* a-Ge–P–Te–Se (15 at.% Ge, 10 at.% P, 35 at.% Te and 40 at.% Se): r²SCAN+rVV10 (remark: a learned potential made the glass; its conductivities tend to be high) Cahill–Pohl κ_min at 300 K 0.24 W m-1 K-1, Cahill–Pohl κ_min(T → ∞) 0.25 W m-1 K-1, longitudinal sound velocity vl 2.17 km/s, transverse sound velocity 1.18 km/s
* a-Si0.5C0.5:H (8 at.% H, 2.660 g/cc): r²SCAN+rVV10 (remark: a learned potential made the glass) Cahill–Pohl κ_min at 300 K 1.6 W m-1 K-1, Cahill–Pohl κ_min(T → ∞) 2.5 W m-1 K-1, longitudinal sound velocity vl 10.0 km/s, transverse sound velocity 6.44 km/s
* a-Ge–Si–Te–Se (22 at.% Ge, 14 at.% Si, 12 at.% Te and 52 at.% Se): r²SCAN+rVV10 (remark: a learned potential made the glass; its conductivities tend to be high) Cahill–Pohl κ_min at 300 K 0.27 W m-1 K-1, Cahill–Pohl κ_min(T → ∞) 0.27 W m-1 K-1, longitudinal sound velocity vl 2.30 km/s, transverse sound velocity 1.24 km/s
* amorphous silicon zirconium aluminum oxide (Zr/(Si+Zr+Al) = 0.15, Al/(Si+Zr+Al) = 0.09): r²SCAN+rVV10 (remark: a learned potential made the glass; the cells have voids) Cahill–Pohl κ_min at 300 K 0.98 W m-1 K-1, Cahill–Pohl κ_min(T → ∞) 1.1 W m-1 K-1, longitudinal sound velocity vl 5.40 km/s, transverse sound velocity 3.25 km/s
* amorphous As23Ga23Ge21Se33: r²SCAN+rVV10 (remark: a learned potential made the glass; its conductivities tend to be high) Cahill–Pohl κ_min at 300 K 0.45 W m-1 K-1, Cahill–Pohl κ_min(T → ∞) 0.46 W m-1 K-1, longitudinal sound velocity vl 3.32 km/s, transverse sound velocity 1.89 km/s
* a-AlTaHfOx (Al:Ta:Hf = 46:38:16): r²SCAN+rVV10 (remark: a learned potential made the glass) Cahill–Pohl κ_min at 300 K 0.99 W m-1 K-1, Cahill–Pohl κ_min(T → ∞) 1.1 W m-1 K-1, longitudinal sound velocity vl 5.14 km/s, transverse sound velocity 2.75 km/s
* a-Ge–Si–S (32 at.% Ge, 33 at.% Si and 35 at.% S): r²SCAN+rVV10 (remark: a learned potential made the glass; its conductivities tend to be high) Cahill–Pohl κ_min at 300 K 0.62 W m-1 K-1, Cahill–Pohl κ_min(T → ∞) 0.66 W m-1 K-1, longitudinal sound velocity vl 4.48 km/s, transverse sound velocity 2.63 km/s
* a-SnAlInOx (Sn:Al:In = 49:40:11): r²SCAN+rVV10 (remark: a learned potential made the glass) Cahill–Pohl κ_min at 300 K 1.1 W m-1 K-1, Cahill–Pohl κ_min(T → ∞) 1.3 W m-1 K-1, longitudinal sound velocity vl 6.02 km/s, transverse sound velocity 3.15 km/s